Simulation summary

hexagonal SrCuAs(0001) covered by hcp Er(10-11), lattice match 2
functional: r2SCAN+rVV10
shortest nearest-neighbor distance across the interface: 3.35 Å
interface dipole (ID): 1.07 eV